1. Mg16Zn7BeSe16S8 in Pm: r2SCANh net magnetic moment 0.00 μB/formula unit
2. NaMgVO4 in R-3: r²SCAN net magnetic moment 0.00 μB/formula unit
3. Zr2GeN in P63/mmc: r²SCAN net magnetic moment 0.00 μB/formula unit
4. Ti3Co2Si4 in C2/m: r²SCAN net magnetic moment 0.00 μB/formula unit
5. Hf3ZrN in Cm: r²SCAN net magnetic moment 0.00 μB/formula unit
6. NbSe3 in P21/m: PBE+D3 net magnetic moment 0.00 μB/formula unit
7. cubic Sr2FeMoO6: GGA-PBEsol net magnetic moment 4.0 μB/formula unit
8. YFe3Ir2 in P6/mmm: GGA-PBE net magnetic moment 0.00 μB/formula unit
9. Fe2NiSi6 in Immm: r²SCAN net magnetic moment 0.00 μB/formula unit
10. Mn3SnGe2 in P6/mmm: HSE12s (remark: doubtful: it relaxed to a cell whose proportions differ from the given one's by over 8%; other calculations of this phase find no net moment) net magnetic moment 12.75 μB/formula unit
11. NaSbO(O2) in C2/m: r²SCAN net magnetic moment 0.00 μB/formula unit
12. monoclinic V6C5 in C2/m: r²SCAN net magnetic moment 0.00 μB/formula unit
13. V2Ni2O3F9 in C2: PBE+U (remark: another spin order may be lower) net magnetic moment 4.99 μB/formula unit
14. Nb7V8O28(PO4) in P1: r2SCAN+U (remark: the magnetic order is undecided) net magnetic moment 4.00 μB/formula unit
15. Na4AlGe in Amm2: r²SCAN net magnetic moment 0.00 μB/formula unit
16. TlBiO2 in P2: HSE06 net magnetic moment 0.00 μB/formula unit